DFT results

formula & symmetry & functional & result \\
\hline
strontium zinc oxide & No. 166 & DFT (PBEsol) & unit-cell volume (hexagonal axes, 12 atoms) 221.1 Å³; volume per atom 18.42 Å³ \\
Cs2TeO3 & P321 & r2SCAN meta-GGA & volume of the unit cell (12 atoms) 319.4 Å³ \\
L12 PtNi3 & No. 221 & PET-OMat-S (machine-learned potential) & unit cell volume 48.44 Å³; number of formula units Z 1 \\
Au2CuSn3 & No. 12 & PET-MAD-S 1.6 (machine-learned potential) & cell volume V 516.4 Å³; number of atoms in the cell 24 \\
AlB3N3As & No. 44 & rev-vdW-DF2 & cell volume 189.9 Å³; number of formula units Z 2 \\
Ta2Nb2GeSi & No. 99 & LAK & conventional cell volume (6 atoms) 103.5 Å³ \\
copper(II) hydrogen sulfate & No. 14 & r2SCAN+U+rVV10 & volume of the unit cell 279.8 Å³; number of formula units Z 2 \\
MgZn2Se3 & P3m1 & MACE-MPA-0 (machine-learned potential) & volume of the conventional unit cell 149.3 Å³; number of formula units Z 1 \\
Y2Zn2Al & No. 127 & DFT (PBEsol) & volume of the unit cell 209.3 Å³; number of formula units Z 2 \\
Na2AuGaF6 & No. 12 & r2SCAN meta-GGA & volume of the conventional unit cell 280.4 Å³; number of formula units Z 2 \\
CdVO3 & No. 62 & r2SCAN meta-GGA & unit cell volume (Z = 4) 268.4 Å³; volume per atom 13.42 Å³ \\
NbPdGa & No. 107 & DFT (PBEsol) & unit-cell volume (Z = 2) 91.33 Å³; volume per atom 15.22 Å³ \\
TlYSe2 & No. 140 & HSE06+D3 & unit cell volume (16 atoms) 437.8 Å³ \\
MnFe2Co2Ni7 & P2/m & MACE-MPA-0 (machine-learned potential) & volume of the conventional unit cell (Z = 1) 135.1 Å³ \\
A15 Mo3Ir & - & mBEEF & volume of the unit cell (8 atoms) 119.6 Å³ \\
Pd3Tl2SeS & No. 160 & DFT (PBEsol) & volume of the unit cell (hexagonal axes) 415.6 Å³; number of atoms in the cell 21; volume per atom 19.79 Å³ \\
InScO3 & No. 161 & DFT (PBEsol) & unit cell volume (hexagonal axes, Z = 6) 365.9 Å³ \\
Na2BiSb & No. 19 & r2SCAN+rVV10 & cell volume V (Z = 4) 495.4 Å³ \\
Ti3Pb & Cmcm & HSE06 hybrid DFT & unit cell volume (16 atoms) 290.6 Å³; volume per atom 18.16 Å³ \\
Mo4W & No. 2 & PET-OMat-S (machine-learned potential) & cell volume 79.32 Å³; number of atoms in the cell 5; volume per atom 15.86 Å³ \\
Cd2SSe & No. 123 & DFT (PBEsol) & unit cell volume (4 atoms) 84.50 Å³ \\
orthorhombic antiperovskite Ba3GeO & - & r2SCAN+rVV10 & volume of the conventional unit cell 609.9 Å³; number of atoms in the cell 20 \\
Sn4SSe2Te & No. 123 & SG4 & volume of the unit cell 212.8 Å³; number of formula units Z 1 \\
Mn2MoGe & No. 139 & r2SCAN meta-GGA & conventional cell volume 114.0 Å³; number of atoms in the cell 8; volume per atom 14.25 Å³ \\
Sn3SiO8 & No. 71 & DFT (PBEsol) & cell volume V 265.9 Å³; number of formula units Z 2 \\
NpNi & No. 227 & r2SCAN meta-GGA & conventional cell volume (16 atoms) 239.5 Å³ \\
Y12Co35GaB24 & No. 65 & r2SCAN meta-GGA & unit cell volume 1560 Å³; number of atoms in the cell 144 \\
KPtP & No. 194 & r2SCAN meta-GGA & volume of the conventional unit cell (6 atoms) 143.1 Å³; volume per atom 23.85 Å³ \\
InGa4N3Sb2 & No. 8 & SevenNet-0 (machine-learned potential) & conventional cell volume 425.9 Å³; number of atoms in the cell 20 \\
Mg13Co & C2/m & r2SCAN meta-GGA & conventional cell volume 592.8 Å³; number of atoms in the cell 28; volume per atom 21.17 Å³ \\
Cu2Ga2Te3S & No. 5 & r2SCAN meta-GGA & conventional cell volume (16 atoms) 398.2 Å³ \\
potassium niobate & No. 12 & DFT (PBEsol) & unit cell volume (20 atoms) 312.5 Å³ \\